DFT results

- Ba6Ni25S27 (Pm-3m): DFT-r2SCAN magnetic moment per formula unit 0.84 μB
- Cu₂NiFe (I4̄m2): MS-B86bl (remark: another spin order may be lower) magnetic moment per formula unit 3.74 μB
- BiC2O3 (C2/m): r²SCAN+rVV10 magnetic moment per formula unit 0.00 μB
- PuLi₃O₄ (I4/mmm): DFT-HSE06 (remark: other calculations of this phase find no net moment) magnetic moment per formula unit 3.00 μB
- CuCaF₅ (C2/c): DFT-r2SCAN magnetic moment per formula unit 0.00 μB
- CaCO3 (R3m): DFT-HSE06 magnetic moment per formula unit 0.00 μB
- gold(I) chloride (I4₁/amd): vdW-DF-cx magnetic moment per formula unit 0.00 μB
- scheelite calcium tungstate: DFT-PBE magnetic moment per formula unit 0.00 μB
- PbUO₈Se₂ (Pmc2₁): r²SCANh magnetic moment per formula unit 0.00 μB
- Ga₂Sc₄Y₂CaSrSi₂S₄ (P2₁/m): DFT-r2SCAN (remark: the magnetic order is undecided) magnetic moment per formula unit 0.23 μB
- lanthanum titanium oxynitride (P2₁2₁2₁): DFT-PBE magnetic moment per formula unit 0.00 μB
- Zn₂CdGe₃As₂P₄ (I4̄2d): DFT-r2SCAN magnetic moment per formula unit 0.00 μB
- NpAgLiO₅ (C2/c): DFT-r2SCAN magnetic moment per formula unit 0.00 μB
- Pd4Se (P-421c): DFT-r2SCAN magnetic moment per formula unit 0.00 μB
- Ti₄CO₂ (Cmmm): DFT-r2SCAN magnetic moment per formula unit 0.00 μB
- Sn₃In (I4̄2d): HSE06+D3 magnetic moment per formula unit 0.00 μB
- Al₂HgAg₂Se₅ (Cm): DFT-r2SCAN magnetic moment per formula unit 0.00 μB
- Zr2Zn (I4/mmm): DFT-PBE magnetic moment per formula unit 0.00 μB
- Cu₃WAs₄ (P2/m): r²SCAN+rVV10 magnetic moment per formula unit 0.00 μB
- Cr₄Tl₃O₁₂ (R3): r²SCAN+U (remark: the magnetic order is undecided) magnetic moment per formula unit 3.00 μB
- CuAgI₂ (I4̄2d): DFT-r2SCAN magnetic moment per formula unit 0.00 μB
- Ba₄Rb₃O (P4/mmm): r²SCAN+rVV10 magnetic moment per formula unit 1.13 μB
- Co2Ni7 (P-31m): DFT (LDA) magnetic moment per formula unit 7.57 μB
- Ni₆SiO₈ (Fm3̄m): r²SCAN+U magnetic moment per formula unit 0.00 μB